[DFT-r2SCAN] Sc4ZnAl3 (space group No. 166): reflectance (450 nm) = 53 %, reflectance (550 nm) = 59 %, reflectance (633 nm) = 60 %, reflectance (650 nm) = 60 %
[DFT-r2SCAN] ScTi2 (space group No. 63) (remark: The state that began with all its spins parallel has moments of quite other sizes and reversed spins on Ti2, and lies 18 meV per spin above this order in r2SCAN, which is far less than spins in those directions do in the model. So its spins don't follow the model, and none of these values can be relied on): Curie Weiss temperature = -516 K
[r2SCAN+rVV10] BaAu2GeSeS3 (space group No. 1): electron density of states mass = 0.34 m_e, effective density of conduction states at 300 K = 4.9e+18 per cm³, distance to the next conduction band = 1.48 eV, hole mass = 0.51 m_e, hole density of states mass = 0.64 m_e, effective density of valence states at 300 K = 1.3e+19 per cm³
[r2SCAN+rVV10] P63/mmc Ti2GaN(0001) on Cmcm Pd3S(111): work of separation = 4.67 J/m², shortest distance across = 2.44 Å, contact potential = 0.18 eV